Compound	Space group	System	Functional	Remark	Result	measured
Ca₂ScAlSe₅	Cmc2₁	-	r2SCAN	-	formation energy per atom -1.83 eV atom⁻¹	-
Ca₄Ta₂O₉	P3̄c1	hole-type charge carriers	r²SCAN with spin–orbit coupling	The holes are so heavy that they may hop rather than move in bands, which the calculation assumes	thermoelectric power at 600 K and a carrier density of 1e+18 cm⁻³ 833 μV K⁻¹; thermoelectric power at 600 K and a carrier density of 1e+19 cm⁻³ 635 μV K⁻¹; thermoelectric power at 600 K and a carrier density of 1e+20 cm⁻³ 436 μV K⁻¹; thermoelectric power at 600 K and a carrier density of 1e+21 cm⁻³ 234 μV K⁻¹	-
La₂CoCrO₆	P2₁/c	-	r²SCAN+U	-	electron effective mass along the a axis 1.4 m_e; electron effective mass along b 1.6 m_e; electron effective mass perpendicular to the ab plane 2.2 m_e	-
RhPdPtSn	F-43m	-	r2SCAN	-	free-carrier plasma energy without interband screening 4.91 eV; lowest volume plasmon energy Ep 17.15 eV; plasmonic FOM (−Re ε/Im ε) at 633 nm 0.04; total solar absorptance of an opaque surface 41 %; light transmittance τv of a 10 nm layer 25 %; average interband ε₂ between 800 and 2500 nm 36	-
Zr₄GaSnN₂	P6̄m2	-	r2SCAN	metallic, and in good metals electrons carry most of the heat	electronic thermal conductivity κe at 300 K estimated using the Wiedemann-Franz law 23 W m-1 K-1; ratio of bulk to shear moduli (K/G) 1.74; longitudinal sound velocity 6.10 km/s; transverse acoustic velocity 3.48 km/s; average elastic wave velocity vm 3.87 km/s; Debye temperature (ΘD) 451 K; lower limit of lattice thermal conductivity 1.1 W m-1 K-1	-
vertical MoSeTe/MoSe₂ heterostructure of monolayers	-	-	HSE06 with r²SCAN's spin-orbit shift	-	theoretical energy gap of MoSe₂ 1.79 eV; theoretical energy gap of MoSeTe 1.59 eV	-
Ba2Sr(BO3)2	R-3m	-	r2SCAN	-	K0 82 GPa	-
powellite (calcium molybdate)	-	P_O center, 1 in 16	LDA	-	net μ_spin per cell 1 Bohr magnetons; largest atomic spin magnetic moment 0.680 Bohr magnetons	-
CuSnAsSe₃	P2₁/m	-	r2SCAN	-	mdh* 1.3 m_e; effective density of states in the valence band at 300 K 3.6e+19 cm^-3; VB1–VB2 splitting 0.23 eV	-
ScNb3(PO4)6	R3	-	r2SCAN	-	E_hull 0.0 meV atom⁻¹; cohesion energy 6.00 eV atom⁻¹; calculated density 3.03 g/cm3	-
YBiV2O8	I-4m2	-	r2SCAN	-	ion-clamped dielectric constant (r²SCAN) 4.66	-
ZrIrGe	Pnma	-	r2SCAN	-	minimal coincident interface area with diamond(001) within 2% mismatch 152 Å²; misfit strain for the best simple match to diamond(001) 11.9 %	-
La₂FeZnO₆	R3̄	at 15 GPa	r2SCAN	doubtful	average volume per atom 11.1 Å³/atom	-
HfCoGa	P6̄2m	-	r2SCAN	-	percentage change in lattice constant a for a volume change of 1% 0.28; percentage change in lattice constant c for a volume change of 1% 0.44	-
Sr₂MoO₄	Immm	-	r²SCAN+U	-	Sr 4d PDOS at EF (states/eV/Sr atom) 0.015; Mo 4d PDOS at EF (states/eV/Mo atom) 0.42; O 2p PDOS at EF (states/eV/O atom) 0.050	-
LiMg2NTe	P4/mmm	-	optB86b-vdW	doubtful: it includes the strain energy of another functional's geometry	formation energy per atom -0.87 eV atom⁻¹	-
Mg3RhPd2Ga3	P-62m	-	r2SCAN	-	interband part of Im ε(ω) at a photon energy of 3 eV 9.2; interband part of Im ε(ω) at a photon energy of 5 eV 6.4	-
HfMn₃Pt₁₂	P4/mmm	-	r2SCAN	-	total DOS at the Fermi energy calculated with SOC 0.69 per eV per atom; cohesion energy calculated with SO coupling 5.49 eV atom⁻¹	-
KNpPuCl₆	P3̄1c	-	r²SCAN+rVV10	-	average volume per atom 32.3 Å³/atom	-
CaMg₂Cu₃	P4/mmm	-	PBEsol	-	frequency of the lowest Γ-point optical mode (negative values denote imaginary frequencies) 91.21 1/cm	-
Na2CaGeCl6	R3	-2.25% biaxial strain in the (0001) plane	HSE06+BSE	-	ground-state direct-exciton binding energy 0.917 eV; lowest dipole-allowed exciton energy 4.205 eV; BSE refractive index at 589 nm 2.017	-
MgHf₃	I4/mmm	-	r2SCAN	-	average volume per atom 21.6 Å³/atom	-
SnBS₃	P2₁/c	hole-type charge carriers	HSE06 with spin–orbit coupling	-	peak thermoelectric power factor per relaxation time at 300 K 16 ×10¹⁰ W/(m K² s); peak thermoelectric power factor per relaxation time at 600 K 23 ×10¹⁰ W/(m K² s); peak thermoelectric power factor per relaxation time at 900 K 28 ×10¹⁰ W/(m K² s)	-
CaMg₂TeO₆	R3	at 300 K	r2SCAN	-	lattice contribution to the thermal conductivity along a within one grain of size 100 nm 4.8 W m-1 K-1; intragrain lattice thermal conductivity along b for a grain size of 100 nm 4.8 W m-1 K-1; c-axis κph within one 100 nm crystallite 4.1 W m-1 K-1	-
SnSO4	P-1	-	r²SCAN+rVV10	-	elastic stiffness C44 13.9 GPa; elastic stiffness C55 15.1 GPa; elastic stiffness C66 29.8 GPa; elastic stiffness C14 4.7 GPa; elastic stiffness C15 -6.0 GPa; elastic stiffness C16 0.6 GPa	-
Ca2PdAl7	P-4m2	-	r2SCAN	-	Drude plasma energy ħΩ_p 4.20 eV; Fermi velocity vF (rms) 6.80 ×10⁵ m/s; bulk resistivity × electron mean free path 20.1 ×10⁻¹⁶ Ω m²; smallest principal plasma frequency 2.17 eV; Drude plasma energy (maximum over directions) 4.91 eV; product of bulk resistivity and mean free path (ρ0λ) along the optimal axis 15.1 ×10⁻¹⁶ Ω m²	-
aluminum arsenide	P6₃mc	-	r²SCAN+rVV10	-	elastic shear modulus 44 GPa; Young's modulus 111 GPa	AlAs (F-43m): shear modulus 44 GPa, Young's modulus 116 GPa
Eu(OH)F	C2/m	-	r2SCAN	-	ΔE to next VB (same spin) 0.00 eV	-
HfNbPt₂Ge₂	Pmn2₁	-	GAM	-	theoretical band gap 0.00 eV	-
MgMnGa₂O₆	R3	-	r²SCAN+U and HSE06	-	ε∞ 4.50; ionic part of the relative permittivity 8.35; refractive index (RI) 2.12; optical birefringence 0.046; below-bandgap Fresnel reflectance 0.129; electronic dipole polarizability 12.4 Å³ per formula unit	-
Rb₄ThMo₄O₁₆	C2/c	-	r2SCAN	-	distance between the nearest molybdenum and oxygen atoms 1.73 angstrom; distance between the nearest thorium and oxygen atoms 2.32 angstrom; distance between the nearest rubidium and oxygen atoms 2.82 angstrom	-
Na₂CeYS₄	P2/m	-	r2SCAN	-	5d-projected electron count per Ce site in the occupied bands 1.8; 4f-projected electron count per Ce site in the occupied bands 1.2; barycentre of the filled part of the Ce 4f band referenced to the valence band edge Ev -0.36 eV; 4d-projected electron count per Y site in the occupied bands 1.7; 3p-projected electron count per S site in the occupied bands 4.9; barycentre of the filled part of the S 3p band referenced to the valence band edge Ev -3.33 eV	-